r2SCAN gives monoclinic aluminum niobate a field gradient Vzz (Al) of -0.48 ×10²¹ V/m², a field gradient's asymmetry (Al) of 0.14, a quadrupole coupling size (Al) of 1.71 MHz, a highest NQR line (Al) of 0.512 MHz, a field gradient Vzz (Nb) of 1.89 ×10²¹ V/m² and a field gradient's asymmetry (Nb) of 0.73.
r²SCAN+rVV10 gives orthorhombic La$_{5}$Sb$_{2}$As$_{2}$ (space group Cmce) a field gradient Vzz (Sb) of -7.53 ×10²¹ V/m², a field gradient's asymmetry (Sb) of 0.85, a quadrupole coupling size (Sb) of 98.9 MHz, a highest NQR line (Sb) of 26.8 MHz, a field gradient Vzz (As) of -1.30 ×10²¹ V/m² and a field gradient's asymmetry (As) of 0.00.
r²SCAN+rVV10 gives triclinic C$_{24}$H$_{32}$N$_{10}$NiO$_{10}$ (space group P$\bar{1}$) a field gradient Vzz (Ni) of 4.53 ×10²¹ V/m², a field gradient's asymmetry (Ni) of 0.32, a quadrupole coupling size (Ni) of 17.8 MHz and a highest NQR line (Ni) of 9.03 MHz.
r2SCAN gives trigonal HfRh$_{3}$Zn$_{2}$ (space group P$\bar{3}$m1) a field gradient Vzz (Hf) of 6.35 ×10²¹ V/m², a field gradient's asymmetry (Hf) of 0.00, a quadrupole coupling size (Hf) of 517 MHz, a highest NQR line (Hf) of 111 MHz, a field gradient Vzz (Zn) of -0.27 ×10²¹ V/m² and a field gradient's asymmetry (Zn) of 0.00.
r2SCAN predicts that La4CuGa3 (space group P4/mmm) has a field gradient Vzz (Cu) of -1.12 ×10²¹ V/m², a field gradient's asymmetry (Cu) of 0.00, a quadrupole coupling size (Cu) of 5.97 MHz and a highest NQR line (Cu) of 2.98 MHz.
r2SCAN gives orthorhombic CaMg$_{2}$CrN$_{4}$ (space group Pmn2$_{1}$) a field gradient Vzz (Ca) of -1.71 ×10²¹ V/m², a field gradient's asymmetry (Ca) of 0.42, a quadrupole coupling size (Ca) of 1.68 MHz, a highest NQR line (Ca) of 0.354 MHz, a field gradient Vzz (Mg) of 0.78 ×10²¹ V/m² and a field gradient's asymmetry (Mg) of 0.72.
r²SCAN+rVV10 gives Li3BiBr6 (space group C2) a field gradient Vzz (Bi) of -3.93 ×10²¹ V/m², a field gradient's asymmetry (Bi) of 0.75, a quadrupole coupling size (Bi) of 40.1 MHz and a highest NQR line (Bi) of 6.36 MHz.
r²SCAN+rVV10 predicts that orthorhombic KTlAgCl$_{4}$ (space group Cmcm) has a field gradient Vzz (K) of -0.82 ×10²¹ V/m², a field gradient's asymmetry (K) of 0.10, a quadrupole coupling size (K) of 1.20 MHz, a highest NQR line (K) of 0.602 MHz, a field gradient Vzz (Tl) of -8.48 ×10²¹ V/m² and a field gradient's asymmetry (Tl) of 0.10.
r2SCAN predicts that CaMg4Sn3 (space group P4/mmm) has a field gradient Vzz (Ca) of 0.40 ×10²¹ V/m², a field gradient's asymmetry (Ca) of 0.00, a quadrupole coupling size (Ca) of 0.391 MHz, a highest NQR line (Ca) of 0.084 MHz, a field gradient Vzz (Mg) of 0.11 ×10²¹ V/m² and a field gradient's asymmetry (Mg) of 0.32.
r²SCAN+U+rVV10 gives monoclinic potassium tetrachloromanganate(II) (space group P2$_{1}$/c) a field gradient Vzz (Mn) of 1.19 ×10²¹ V/m², a field gradient's asymmetry (Mn) of 0.52, a quadrupole coupling size (Mn) of 9.46 MHz and a highest NQR line (Mn) of 2.71 MHz.
r2SCAN gives triclinic RbAsClF$_{3}$ (space group P$\bar{1}$) a field gradient Vzz (Rb) of 1.14 ×10²¹ V/m², a field gradient's asymmetry (Rb) of 0.41, a quadrupole coupling size (Rb) of 3.68 MHz, a highest NQR line (Rb) of 1.89 MHz, a field gradient Vzz (As) of -23.9 ×10²¹ V/m² and a field gradient's asymmetry (As) of 0.10.
r2SCAN gives tetragonal Y$_{2}$MgIn (space group P4/mmm) a field gradient Vzz (Y) of -0.84 ×10²¹ V/m², a field gradient's asymmetry (Y) of 0.54, a field gradient Vzz (Mg) of -0.49 ×10²¹ V/m², a field gradient's asymmetry (Mg) of 0.00, a quadrupole coupling size (Mg) of 2.36 MHz and a highest NQR line (Mg) of 0.707 MHz.
r2SCAN gives tetragonal HfTi$_{2}$Ni$_{9}$ (space group P4/mmm) a field gradient Vzz (Hf) of -0.48 ×10²¹ V/m², a field gradient's asymmetry (Hf) of 0.00, a quadrupole coupling size (Hf) of 38.9 MHz, a highest NQR line (Hf) of 8.34 MHz, a field gradient Vzz (Ti) of -0.07 ×10²¹ V/m² and a field gradient's asymmetry (Ti) of 0.00.
r²SCAN+rVV10 predicts that orthorhombic BaLaAgTe$_{3}$ (space group Cmcm) has a field gradient Vzz (La) of 2.01 ×10²¹ V/m², a field gradient's asymmetry (La) of 0.44, a quadrupole coupling size (La) of 10.0 MHz and a highest NQR line (La) of 2.10 MHz.
r2SCAN gives orthorhombic Sr$_{5}$Ca$_{2}$Sn$_{3}$N$_{2}$ (space group Cmmm) a field gradient Vzz (Ca) of -9.59 ×10²¹ V/m², a field gradient's asymmetry (Ca) of 0.01, a quadrupole coupling size (Ca) of 9.46 MHz, a highest NQR line (Ca) of 2.03 MHz, a field gradient Vzz (N) of -0.98 ×10²¹ V/m² and a field gradient's asymmetry (N) of 0.10.
r²SCAN+U predicts that monoclinic SrMnF$_{5}$ (space group C2/c) has a field gradient Vzz (Sr) of -0.43 ×10²¹ V/m², a field gradient's asymmetry (Sr) of 0.24, a quadrupole coupling size (Sr) of 3.16 MHz, a highest NQR line (Sr) of 0.524 MHz, a field gradient Vzz (Mn) of -6.00 ×10²¹ V/m² and a field gradient's asymmetry (Mn) of 0.58.